DFT results

| crystal | symmetry | case | functional | remark | result |
|---|---|---|---|---|---|
| Sn₂S₃ | - | neutral Sn-site vacancy (V_Sn) (6-fold site) in a sheet, 30 atoms per supercell | WC | doubtful | E_vac − E_VBM 5.84 eV |
| monoclinic Nb₂NiSi₂ | C2/m, #12 | (311̄) surface, treated as non-magnetic | r²SCAN | - | specific surface energy 2.25 J/m² |